Within HSE06, ZnSnSe [No. 156] (keeping the HgSnSe lattice) is found to have a min. optical phonon freq. at Γ (imag. as negative) of 47.51 1/cm.
Pm-3m NiAl(110) on Fm-3m NiSi2(110) was studied in r2SCAN+rVV10, where its ideal work of separation (W_sep) equals 2.51 J/m2, its minimum interfacial distance equals 2.22 Å and its junction contact potential equals 0.13 eV.
Within r2SCAN+rVV10, RhTe(10-10) grown on PdTe(10-10) is found to have an ideal work of separation (W_sep) of 1.52 J/m2, a minimum interfacial distance of 2.71 Å and a junction contact potential of -0.177 eV.
Hf2(CN2)N2 [No. 164] was studied in r2SCAN shifted to the HSE06 gap, where its energy at which direct absorption first reaches 1 per micrometre equals 4.22 eV, its calculated E_onset − Eg equals 0.68 eV, its energy at which direct absorption first reaches 10 per micrometre equals 4.73 eV, its α_dir(589 nm) equals 0.00 per μm and its ideal solar cell efficiency for a 0.5 μm thick absorber with direct absorption only equals 0.0 %.